DFT results

- HfZr2S2Te4 (space group Cm), +2.4% biaxial strain in the (001) plane: rev-vdW-DF2 cell volume per atom 29 Å³ per atom
- ordered Ba0.5Sr0.5SO3 (space group C2/c, monoclinic): DFT (r2SCAN) theoretical minimum direct band gap 4.96 eV